{"compound": "SnSi", "space_group": "P21", "method": "hybrid DFT (HSE06)", "cell volume V [Å³]": 289.5, "number of atoms in the cell": 12}
{"compound": "Ho3Ni2Sn3", "space_group": "Cmcm", "method": "DFT (r2SCAN)", "cell volume V [Å³]": 692.5, "number of atoms in the cell": 32, "volume per atom [Å³]": 21.64}
{"compound": "MgHg₄Se₄Te", "space_group": "I4̄m2, tetragonal", "method": "DFT (r2SCAN)", "unit cell volume [Å³]": 599.9, "number of formula units Z": 2}
{"compound": "SrCa₂WN₄", "space_group": "Pmn2₁, orthorhombic", "method": "PET-MAD-S 1.6 (machine-learned potential)", "unit cell volume [Å³]": 280.3, "number of formula units Z": 2}
{"compound": "ScMn₂Ga₄", "space_group": "I4/mmm, tetragonal", "method": "MACE-MPA-0 (machine-learned potential)", "unit cell volume [Å³]": 215.7, "number of atoms in the cell": 14}
{"compound": "Y3Pd2CuAl3", "space_group": "P-62m", "method": "DFT (r2SCAN)", "unit cell volume [Å³]": 175.5, "number of atoms in the cell": 9}
{"compound": "Ti₄TaWRe₂Cd₂", "space_group": "P4mm, tetragonal", "method": "r2SCAN+rVV10", "cell volume V (10 atoms) [Å³]": 166.8}
{"compound": "Zn2HgSeTe2", "space_group": "Cm", "method": "Stillinger-Weber (force field)", "cell volume V (12 atoms) [Å³]": 336.0, "volume per atom [Å³]": 28.00}
{"compound": "TiCu", "space_group": "Pmma, orthorhombic", "method": "hybrid DFT (HSE06)", "remark": "doubtful", "volume of the unit cell (Z = 2) [Å³]": 58.16}
{"compound": "Sc₂PbSnO₆", "space_group": "R3̄, rhombohedral", "method": "PET-MAD-S 1.6 (machine-learned potential)", "cell volume V (hexagonal axes, Z = 3) [Å³]": 424.2, "volume per atom [Å³]": 14.14}
{"compound": "TaNbRu₃Co₃", "space_group": "P4mm, tetragonal", "method": "PET-OMat-S (machine-learned potential)", "cell volume V [Å³]": 108.1, "number of atoms in the cell": 8, "volume per atom [Å³]": 13.51}
{"compound": "Hf₃TiN₄", "space_group": "I4/mmm, tetragonal", "method": "hybrid DFT (HSE06)", "cell volume [Å³]": 177.5, "number of formula units Z": 2}
{"compound": "Ta₂Nb₂C₃", "space_group": "C2/m, monoclinic", "method": "DFT (r2SCAN)", "unit cell volume [Å³]": 174.4, "number of atoms in the cell": 14}
{"compound": "Ta3Nb5", "space_group": "Im-3m", "method": "DFT (r2SCAN)", "unit cell volume (16 atoms) [Å³]": 288.7}
{"compound": "Al7RuW12O48", "space_group": "P1", "method": "DFT (r2SCAN)", "cell volume [Å³]": 1058, "number of formula units Z": 1}
{"compound": "InGa5Sb6", "space_group": "P-4m2", "method": "PET-MAD-S 1.6 (machine-learned potential)", "conventional cell volume (12 atoms) [Å³]": 358.7}